First-principles data

| formula | symmetry | case | method | result |
|---|---|---|---|---|
| Zn2Ga3Al6 | R-3m | - | DFT (r2SCAN) | hull distance 66 meV per atom; cohesion energy 2.93 eV/atom; total density of states (TDOS) at EF 0.34 per eV per atom; γ_bare 8.9 mJ/(mol K²); calculated density 4.73 g/cc |
| HfFe2B2 (hafnium iron boride) | I4/mmm, #139 | (001) plane strained biaxially by -0.75% | PBEsol+DMFT | electronic specific heat coefficient 29.160 mJ/(mol K²) |
| Y5Si2 (yttrium silicide) | C2/m, #12 | - | PET-OMat, harmonic, at constant volume, on a structure that the potential relaxed and DFT didn't | harmonic heat capacity at 298 K by a learned potential 166.6 J/(mol K) |
| PtAl4 | I4/mmm | - | PET-OMAD-S (machine-learned potential) | lowest zone-centre optic mode frequency (negative when imaginary) 75.63 cm⁻¹; linear CTE α_avg (300 K) 19.61 ppm/K; linear thermal expansion coefficient perpendicular to the c axis at 300 K 16.24 ppm/K; linear thermal expansion coefficient parallel to the c axis at 300 K 26.35 ppm/K; Grüneisen coefficient at a temperature of 300 K 2.396; isobaric heat capacity at 300 K 119.45 J/(mol K) |
| La4AsSe3 | I4/mmm, #139 | - | r2SCAN+rVV10 | hull distance 2 meV per atom; cohesion energy 5.71 eV/atom; total density of states (TDOS) at EF 0.50 per eV per atom; γ_bare 9.52 mJ/(mol K²); calculated density 6.34 g/cc |
| TaNiTe2 (tantalum nickel telluride) | Pmna, #53 | ultrathin sheet, 1L | PBEsol+DMFT | electronic specific heat coefficient 5.468 mJ/(mol K²) |
| Zr5Fe2Pd intermetallic | I4/mcm, #140 | - | DFT (r2SCAN) | hull distance 106 meV per atom; cohesion energy 5.39 eV/atom; total density of states (TDOS) at EF 0.93 per eV per atom; γ_bare 17.52 mJ/(mol K²); calculated density 7.40 g/cc |
| Y2Zn2Al intermetallic | P4/mbm, #127 | - | DFT (r2SCAN) | hull distance 31 meV per atom; cohesion energy 3.39 eV/atom; total density of states (TDOS) at EF 0.90 per eV per atom; γ_bare 10.55 mJ/(mol K²); calculated density 5.16 g/cc |